Task: estimate the r²SCAN+U result for cubic Mn₇FeO₁₀Cl₃ (Fm-3m).
Answer: energy above hull 0.0 meV/atom and density 4.13 g/cm³

Task: estimate the r2SCAN result for triclinic SrRh₂(P₂O₇)₂ (P-1).
Answer: energy above hull 0.0 meV/atom, cohesive energy 5.30 eV/atom and density 4.23 g/cm³

Task: estimate the r²SCAN+rVV10 result for triclinic AlC₃NS₂Cl₅ (P-1).
Answer: energy above hull 92 meV/atom, cohesive energy 4.32 eV/atom and density 2.04 g/cm³

Task: estimate the r²SCAN+U result for triclinic Fe₁₀O₁₁ (P-1).
Answer: energy above hull 41 meV/atom and density 5.57 g/cm³

Q: What does r²SCAN+rVV10 give for Ag2IBr (I-42d)?
A: The energy above hull is 49 meV/atom, the cohesive energy is 2.62 eV/atom, the density is 5.48 g/cm³ and the formation energy with spin-orbit coupling is -0.292 eV/atom.

Task: estimate the r2SCAN result for tetragonal RaCu₂O₂ (I4₁/amd).
Answer: energy above hull 0.0 meV/atom, cohesive energy 4.41 eV/atom, density 7.32 g/cm³ and formation energy with spin-orbit coupling -1.420 eV/atom

Experiment gives AlP3O9 (Cc) a density of 2.9 g/cm³ (monoclinic, single crystal, direct density measurement).
Q: What does r2SCAN give for C-type aluminium metaphosphate (Cc)?
A: The energy above hull is 0.0 meV/atom, the cohesive energy is 5.57 eV/atom and the density is 2.94 g/cm³.

Task: estimate the r²SCAN+rVV10 result for monoclinic C₄H₉ClO₂S (P2₁/c).
Answer: energy above hull 104 meV/atom, cohesive energy 4.09 eV/atom and density 1.54 g/cm³